Calculated properties

GAM run on trigonal In5AlP4Sb2 in No. 156 finished: unit cell volume (12 atoms) = 347.1 Å³, volume per atom = 28.93 Å³
DFT (r2SCAN) run on monoclinic LaMoON2 in No. 14 finished: unit cell volume = 508.8 Å³, number of formula units Z = 8, volume per atom = 12.72 Å³
HSE06+D3 run on orthorhombic Be(OH)2 in No. 19 finished: unit cell volume = 141.8 Å³, number of formula units Z = 4, volume per atom = 7.090 Å³
DFT (r2SCAN) run on monoclinic NiReO4 in No. 14 finished: unit cell volume (Z = 2) = 126.1 Å³
DFT (r2SCAN) run on SrZnCdGa2 in C2 finished: unit cell volume = 217.8 Å³, number of atoms in the cell = 10
hybrid DFT (HSE06) run on tetragonal SrCu2O4 in No. 141 finished: unit cell volume (28 atoms) = 390.6 Å³
hybrid DFT (HSE06) run on rhombohedral Rb3YI6 in No. 148 finished: unit cell volume (hexagonal axes, 30 atoms) = 1572 Å³
DFT (r2SCAN) run on rhombohedral Rb3NaCoH6 in No. 166 finished: unit cell volume (hexagonal axes) = 693.3 Å³, number of atoms in the cell = 33
DFT (r2SCAN) run on TiNi6Si in P4/mmm finished: unit cell volume = 87.04 Å³, number of atoms in the cell = 8
SCAN+rVV10 run on tetragonal CsLiMgTe2 in No. 119 finished: unit cell volume = 332.6 Å³, number of atoms in the cell = 10, volume per atom = 33.26 Å³
hybrid DFT (HSE06) run on Li5InF8 in I-4m2 finished: unit cell volume = 267.6 Å³, number of formula units Z = 2
DFT (r2SCAN) run on hexagonal MgAgSb in No. 186 finished: unit cell volume (6 atoms) = 135.8 Å³
DFT (r2SCAN) run on Ga3AlN4 in R3m finished: unit cell volume (hexagonal axes, 24 atoms) = 267.3 Å³
DFT (r2SCAN) run on In2S3 in Fddd finished: unit cell volume = 1846 Å³, number of atoms in the cell = 80, volume per atom = 23.07 Å³
DFT (r2SCAN) run on tetragonal Fe2CoB2 in No. 127 finished: unit cell volume (10 atoms) = 86.40 Å³
DFT (r2SCAN) run on orthorhombic BaAg2SnSe4 in No. 23 finished: unit cell volume = 458.1 Å³, number of atoms in the cell = 16